[DFT (r2SCAN)] ZnAg6Mg8 (R-3): volume-normalized absorption cross section of a small nanosphere in water (400–700 nm) = 21 μm²/μm³, volume-normalized absorption cross section of a small nanosphere in water (700–1350 nm) = 3.5 μm²/μm³
[DFT (r2SCAN)] AlAu8Ag2 (C2/m): volume-normalized absorption cross section of a small nanosphere in water (400–700 nm) = 30 μm²/μm³, volume-normalized absorption cross section of a small nanosphere in water (700–1350 nm) = 1.3 μm²/μm³
[DFT (r2SCAN)] Cu2Ag3Au8 (P2/m): volume-normalized absorption cross section of a small nanosphere in water (400–700 nm) = 30 μm²/μm³, volume-normalized absorption cross section of a small nanosphere in water (700–1350 nm) = 1.6 μm²/μm³
[DFT (r2SCAN)] Ca5MgCu (P4/mmm): volume-normalized absorption cross section of a small nanosphere in water (400–700 nm) = 61 μm²/μm³, volume-normalized absorption cross section of a small nanosphere in water (700–1350 nm) = 4.9 μm²/μm³
[DFT (r2SCAN)] LaZn2InAl (I-4m2): volume-normalized absorption cross section of a small nanosphere in water (400–700 nm) = 12 μm²/μm³, volume-normalized absorption cross section of a small nanosphere in water (700–1350 nm) = 4.8 μm²/μm³
[r2SCAN+rVV10] La8As3PSe4 (R-3m): volume-normalized absorption cross section of a small nanosphere in water (400–700 nm) = 8.8 μm²/μm³, volume-normalized absorption cross section of a small nanosphere in water (700–1350 nm) = 23 μm²/μm³
[DFT (r2SCAN)] AuAgHf4N2 (Amm2): volume-normalized absorption cross section of a small nanosphere in water (400–700 nm) = 17 μm²/μm³, volume-normalized absorption cross section of a small nanosphere in water (700–1350 nm) = 4.6 μm²/μm³
[DFT (r2SCAN)] Zn2RuY (P21/m): volume-normalized absorption cross section of a small nanosphere in water (400–700 nm) = 18 μm²/μm³, volume-normalized absorption cross section of a small nanosphere in water (700–1350 nm) = 4.5 μm²/μm³
[DFT (r2SCAN)] AlMn4Ta (F-43m): volume-normalized absorption cross section of a small nanosphere in water (400–700 nm) = 11 μm²/μm³, volume-normalized absorption cross section of a small nanosphere in water (700–1350 nm) = 3.2 μm²/μm³
[DFT (r2SCAN)] InAgCa2 (Pmma): volume-normalized absorption cross section of a small nanosphere in water (400–700 nm) = 32 μm²/μm³, volume-normalized absorption cross section of a small nanosphere in water (700–1350 nm) = 5.8 μm²/μm³
[DFT (r2SCAN)] CaMgPt2 (Pmmm): volume-normalized absorption cross section of a small nanosphere in water (400–700 nm) = 24 μm²/μm³, volume-normalized absorption cross section of a small nanosphere in water (700–1350 nm) = 3.8 μm²/μm³
[DFT (r2SCAN)] IrDyGe2 (Immm): volume-normalized absorption cross section of a small nanosphere in water (400–700 nm) = 12 μm²/μm³, volume-normalized absorption cross section of a small nanosphere in water (700–1350 nm) = 7.4 μm²/μm³